First-principles data

Crystal; Symmetry; Theory; Remark; Result
tetragonal HfMgN₂; I4₁/amd; r2SCAN + SOC; -; "intrinsic Saa(600 K) -540 uV/K; intrinsic Saa(900 K) -383 uV/K; thermoelectric power of the undoped crystal parallel to the c axis at 600 K 365 uV/K; thermoelectric power of the undoped crystal parallel to the c axis at 900 K 266 uV/K"
In3GaN4; Cm; r2SCAN + SOC; The undoped crystal's own electrons and holes change the coefficient by 10 μV/K or more up to 10¹⁹ per cm³ at 600 K and up to 10²⁰ at 900 K, and the second set's often at heavier doping and lower temperature too. Those values, of which some even have their sign reversed, hang on the gap, and on giving electrons and holes the same relaxation time. r2SCAN usually makes a gap too narrow. HSE06 gives these bands a gap of 1.02 eV; "thermoelectric power of the undoped crystal along its lowest-resistivity direction at room temperature -416 uV/K; thermoelectric power of the undoped crystal along its lowest-resistivity direction at 600 K -218 uV/K; thermoelectric power of the undoped crystal along its lowest-resistivity direction at 900 K -150 uV/K; undoped Seebeck coefficient along the second-best conducting direction at room temperature -511 uV/K; undoped Seebeck coefficient along the second-best conducting direction at 600 K -247 uV/K; undoped Seebeck coefficient along the second-best conducting direction at 900 K -172 uV/K"
orthorhombic inverse perovskite Ca₃OSi; Pnma; HSE06 + SOC; -; "intrinsic Saa(600 K) 30 uV/K; intrinsic Saa(900 K) 49 uV/K"
rhombohedral InS₂Y; R3m; r2SCAN + SOC; -; "intrinsic Saa(900 K) 18 uV/K; thermoelectric power of the undoped crystal parallel to the c axis at 600 K 704 uV/K; thermoelectric power of the undoped crystal parallel to the c axis at 900 K 544 uV/K"
tetragonal AgAlSnTe₄; I4̄; HSE06 + SOC; -; "intrinsic Saa(600 K) 98 uV/K; intrinsic Saa(900 K) 20 uV/K; thermoelectric power of the undoped crystal parallel to the c axis at 600 K -329 uV/K; thermoelectric power of the undoped crystal parallel to the c axis at 900 K -222 uV/K"
CdZnTe2; Cm; r2SCAN + SOC; -; "undoped Seebeck coefficient at 600 K -734 uV/K; undoped Seebeck coefficient at 900 K -480 uV/K"
orthorhombic O₄PdZn₂; Imma; r2SCAN + SOC; The undoped crystal's own electrons and holes change the coefficient by 10 μV/K or more up to 10¹⁸ per cm³ at 300 K, up to 10²⁰ at 600 K and up to 10²⁰ at 900 K, and the second set's often at heavier doping and lower temperature too. Those values, of which some even have their sign reversed, hang on the gap, and on giving electrons and holes the same relaxation time. r2SCAN usually makes a gap too narrow. HSE06 gives these bands a gap of 1.53 eV; "undoped Seebeck coefficient at room temperature -261 uV/K; undoped Seebeck coefficient at 600 K -170 uV/K; undoped Seebeck coefficient at 900 K -131 uV/K"
CuGaSnSe4; I-4; r2SCAN + SOC; The undoped crystal's own electrons and holes change the coefficient by 10 μV/K or more up to 10¹⁹ per cm³ at 900 K, and the second set's often at heavier doping and lower temperature too. Those values hang on the gap, and on giving electrons and holes the same relaxation time. r2SCAN usually makes a gap too narrow. HSE06 gives these bands a gap of 1.31 eV; "undoped Seebeck coefficient at 600 K -411 uV/K; undoped Seebeck coefficient at 900 K -262 uV/K"
AgCuCdSiSe4; I-4; HSE06 + SOC; -; "intrinsic Saa(900 K) -523 uV/K; thermoelectric power of the undoped crystal parallel to the c axis at 900 K -543 uV/K"
Pd3PtS4; P42/m; r2SCAN + SOC; The undoped crystal's own electrons and holes change the coefficient by 10 μV/K or more up to 10¹⁹ per cm³ at 300 K, up to 10²⁰ at 600 K and up to 10²⁰ at 900 K, and the second set's often at heavier doping and lower temperature too. Those values, of which some even have their sign reversed, hang on the gap, and on giving electrons and holes the same relaxation time. r2SCAN usually makes a gap too narrow. HSE06 gives these bands a gap of 0.76 eV; "undoped Seebeck coefficient at room temperature 9 uV/K; undoped Seebeck coefficient at 600 K -14 uV/K; undoped Seebeck coefficient at 900 K -45 uV/K"
monoclinic As₄Pd₄Zr₃; Pm; r2SCAN + SOC; The undoped crystal's own electrons and holes change the coefficient by 10 μV/K or more up to 10²⁰ per cm³ at 300 K, up to 10²¹ at 600 K and up to 10²¹ at 900 K, and the second set's often at heavier doping and lower temperature too. Those values, of which some even have their sign reversed, hang on the overlap, and on giving electrons and holes the same relaxation time. r2SCAN can close a real gap. HSE06 gives these bands no gap; "thermopower S at room temperature (undoped, direction of third-highest electrical conductivity) -7 uV/K; thermopower S at 600 K (undoped, direction of third-highest electrical conductivity) -7 uV/K; thermopower S at 900 K (undoped, direction of third-highest electrical conductivity) -14 uV/K"
orthorhombic P₅Tl; Pmc2₁; r2SCAN + SOC; The undoped crystal's own electrons and holes change the coefficient by 10 μV/K or more up to 10¹⁸ per cm³ at 900 K, and the second set's often at heavier doping and lower temperature too. Those values hang on the gap, and on giving electrons and holes the same relaxation time. r2SCAN usually makes a gap too narrow. HSE06 gives these bands a gap of 1.67 eV; "intrinsic Saa(900 K) 329 uV/K; intrinsic b-axis thermopower at 900 K -319 uV/K; thermoelectric power of the undoped crystal parallel to the c axis at 900 K -693 uV/K"